Task: estimate the r2SCAN+rVV10 result for the (010) surface of Ge4Te3Se in P2/c (remark: about 0.4 eV less on a face of like energy; the crystal distorts in a learned potential).
Answer: surface electron affinity χ from a semilocal functional 4.20 eV and surface ionisation energy I at the semilocal level 4.52 eV

Q: What does r2SCAN+rVV10 give for the (1 0 1) face of GaSmTe$_2$ in P2$_1$/m (remark: about 0.4 eV less on a face of like energy; 4f levels left out)?
A: The surface electron affinity χ from a semilocal functional is 3.84 eV and the surface ionisation energy I at the semilocal level is 4.75 eV.